{"formula": "orthorhombic Ba1 Co2 N2 Pd2 Sr3", "sg": "Fmmm, No. 69", "xc": "SevenNet-0 (machine-learned potential)", "average volume per atom [Å^3/atom]": 21.8}
{"formula": "glassy Hf16.67Si16.67O66.67 (at.%)", "case": "Al_i center, mean over sites", "xc": "HSE06", "remark": "this method failed its lab check; a learned potential made the glass", "effective correlation energy U for charge state +2 [eV]": -0.47}
{"formula": "Sc2ZrCo", "sg": "Cmcm", "xc": "r2SCAN", "average volume per atom [Å^3/atom]": 20.1}
{"formula": "orthorhombic intermetallic Ti4Al3", "sg": "Cmmm, No. 65", "case": "Si_Al center, 1 in 12", "xc": "TM", "remark": "doubtful: it includes the strain energy of another functional's geometry", "substitution energy E_sub [eV]": -0.81}
{"formula": "tetragonal Ag2 Ba2 O2 Se2 Zn1", "sg": "I4/mmm, No. 139", "xc": "r2SCAN", "V_zz at the Ag nucleus [×10²¹ V/m²]": -1.68, "EFG asymmetry parameter η at the Ag site": 0.00, "V_zz at the Ba nucleus [×10²¹ V/m²]": 0.34, "EFG asymmetry parameter η at the Ba site": 0.00, "Ba quadrupolar coupling constant C_Q (absolute value) [MHz]": 1.94, "highest zero-field quadrupole resonance frequency of the Ba nuclei [MHz]": 0.971}
{"formula": "SrZn2MnF8", "sg": "I-4", "xc": "HSE06", "maximum absolute local magnetic moment on Mn (atomic-sphere integration) [μB]": 4.42}
{"formula": "cubic Ti3PtAl2C (titanium platinum aluminum carbide)", "sg": "Fd-3m, No. 227", "xc": "r2SCAN", "average volume per atom [Å^3/atom]": 14.0}
{"formula": "orthorhombic Li5MnBr8 (lithium manganese bromide)", "sg": "Cmmm, No. 65", "xc": "r2SCAN+U", "maximum spin moment within an atomic sphere [μB]": 4.04}
{"formula": "monoclinic Se3 Te1 Zr2", "sg": "C2/m, No. 12", "xc": "r2SCAN+rVV10", "second-order elastic constant C46 [GPa]": -10.0}
{"formula": "AgCd2GaS4", "sg": "I-42m", "case": "Mg on Ga's site, in the growth that favours it most", "xc": "r2SCAN with HSE06 band edges", "remark": "further charges may be stable", "formation energy in the +1 charge state with the Fermi level at the valence band maximum [eV]": 1.66, "formation energy in the 0 charge state with the Fermi level at the valence band maximum [eV]": 1.41, "formation energy in the -1 charge state with the Fermi level at the valence band maximum [eV]": 1.61}
{"formula": "tetragonal intermetallic Ag2LaPtGa", "sg": "I4mm, No. 107", "xc": "rVV10", "mean density of states in a window of roughly ±0.2 eV centred on E_F [states/eV per atom]": 0.396}
{"formula": "monoclinic Sr2PtAmO6 (strontium platinum americium oxide)", "sg": "P21/c, No. 14", "xc": "r2SCAN", "magnetic moment per atom [μB per atom]": 0.50}
{"formula": "Nb3W13", "sg": "Amm2", "xc": "r2SCAN", "Fermi-level DOS including spin-orbit effects [per eV per atom]": 0.37, "cohesive energy E_c including the spin-orbit interaction [eV atom⁻¹]": 7.40}
{"formula": "Cu(OH)Cl", "sg": "P21/c", "xc": "r2SCAN+U+rVV10", "energy above the hull (EAH) [meV atom⁻¹]": 0.0, "D_calc [g/cm³]": 3.83, "observed": "Cu(OH)Cl (hexagonal): density = 3.78 g/cm³"}
{"formula": "ZnAl2GeN4", "sg": "I-42m", "case": "Al on Zn's site", "xc": "r2SCAN with HSE06 band edges", "(0/+) defect level above the top of the valence band [eV]": 4.18, "(0/+) defect level below the bottom of the conduction band [eV]": 0.05}
{"formula": "tetragonal Cu1 F1 S1 Sr1", "sg": "P4/nmm, No. 129", "case": "As_S center, 1 in 8", "xc": "PBEsol", "substitution energy E_sub [eV]": 1.66}